Computed values

chalcopyrite MgSiAs2, temperature: 300; DFT-PBEsol; lattice thermal conductivity in its best direction at 300 K by the Boltzmann equation in PBEsol 11.78 W/(m K); mean lattice thermal conductivity with one isotope of each element at 300 K by the Boltzmann equation in PBEsol 11.60 W/(m K); share of the heat-carrying phonons' scattering that is by four-phonon collisions at 300 K by the Boltzmann equation in PBEsol 12.6 %; free path beyond which half of the heat is carried at 300 K by the Boltzmann equation in PBEsol 133.5 nm; lattice thermal conductivity along a at 300 K by the Boltzmann equation in PBEsol 11.78 W/(m K); lattice thermal conductivity along b at 300 K by the Boltzmann equation in PBEsol 11.78 W/(m K)